Simulation summary

* CaCu2Ga5 (Immm): r²SCAN formation energy -0.28 eV/atom
* ScTlSe2O8 (P-3m1): mTASK effective mass of electrons 1.02 m0
* GdInCl6 (C2): r²SCAN+rVV10 magnetization M 0.88 Bohr magnetons per atom
* praseodymium zirconate (Pr2Zr2O7) (Fd-3m): r²SCAN vibrational free energy F_vib at T = 50 K 59 meV atom⁻¹, vibrational free energy F_vib at T = 100 K 57 meV atom⁻¹, vibrational free energy F_vib at T = 200 K 46 meV atom⁻¹, vibrational free energy F_vib at T = 298 K 27 meV atom⁻¹, vibrational free energy F_vib at T = 600 K -69 meV atom⁻¹, vibrational free energy F_vib at T = 1000 K -252 meV atom⁻¹
* Y3Ni2 (Cmmm): r²SCAN slope of ln(magnetic moment) vs. ln(volume) 1.36, bulk modulus 64.2 GPa
* TmYCr2O8 (F222): r²SCAN+U shifted to the HSE06 gap (remark: 4f levels left out) calculated onset–gap separation (E_onset − E_gap) 0.38 eV, photon energy hν at the 10 per micron onset of direct absorption 2.34 eV, α at 589 nm (direct transitions only) 0.00 per μm, ideal solar cell efficiency for a 0.5 μm thick absorber with direct absorption only 9.2 %
* MnCoSb (P4/nmm): r²SCAN magnetization M 1.69 Bohr magnetons per atom; vs experimental value: MnCoSb (Fm-3m superstructure of C1b): saturation moment per atom = 1.27 μB (stoichiometric bulk sample)
* RbSnP2S7 (C2): r²SCAN+rVV10 EFG V_zz (Rb) 2.66 ×10²¹ V/m², (V_xx − V_yy)/V_zz at the Rb site 0.76, magnitude of C_Q(Rb) 8.60 MHz, frequency of the uppermost Rb NQR line 4.70 MHz, EFG V_zz (Sn) -3.19 ×10²¹ V/m², (V_xx − V_yy)/V_zz at the Sn site 0.44
* amorphous Al64Si36 oxide: r²SCAN+rVV10 (remark: a learned potential made the glass; this method failed its lab check; its conductivities tend to be low) thermal conductivity at 600 K from Allen-Feldman theory 1.41 W/m-K
* SrNiSi (P213): r²SCAN bulk modulus B 75 GPa
* Mn3FeO8 (R-3m): r²SCAN+U+rVV10 average Bader volume per Mn atom 6.7 Å³, average Bader volume per Fe atom 6.8 Å³, average Bader volume per O atom 12.2 Å³
* CaB2S3O13 (P21/m), electrons in the conduction band: HSE06 + spin-orbit coupling maximum power factor per unit relaxation time (PF/τ) for Seebeck magnitudes ≥ 100 μV/K at 300 K 3.2 ×10¹⁰ W/(m K² s)
* Al2GeTe (I-42d), Mg_Al: the study of a defect (r²SCAN+rVV10, against HSE06's band edges) defect formation energy E_f (E_F at midgap, most favorable chemical potentials) 1.12 eV
* Ba4PdCuZn2 (P-6m2): HSE03 density of states within about 0.2 eV of the Fermi energy 0.950 states/eV per atom
* silver tellurate (Ag2TeO4) (C2/m): r²SCAN single-crystal elastic constant C46 -10.7 GPa
* ordered LaAl0.75In0.25 (C2/m): HSE06 calculated energy gap 0.00 eV
* Ta5Mo4Co (P4/mmm): r²SCAN density of electronic states at ε_F 0.66 per eV per atom
* RaSe2S (P-421m): r²SCAN+rVV10 magnetization M 0.00 Bohr magnetons per atom
* SrV2(P2O7)2 (P-1), Vac_Sr^{×}, Sr-rich: r²SCAN+U change in net magnetic moment -2 Bohr magnetons
* V6MoFe (Cmmm): r²SCAN avg. spin mag. moment per Fe integration sphere 1.63 Bohr magnetons
* Lu0.75Gd0.25TaO4 (P2/c), configurationally random alloy: r²SCAN mean nearest-neighbour Lu–O distance 2.34 Å, mean nearest-neighbour Gd–O distance 2.39 Å
* Cs6Rb3AuO (Ama2): r²SCAN magnetization M 0.05 Bohr magnetons per atom
* ScSbS3 (P21/m): r²SCAN+rVV10 phonon thermal conductivity κ_ph in the direction where it is highest, from the Boltzmann equation with r2SCAN at 300 K 8.75 W/m-K
* VMoCrMn (F-43m): r²SCAN imaginary part of the dielectric constant due to interband transitions at 3 eV 31, imaginary part of the dielectric constant due to interband transitions at 5 eV 14